First-principles data

1. Co5In2Ni (R3m), -2% biaxial strain in the (10-10) plane: r²SCAN net spin moment 1.22 μB/atom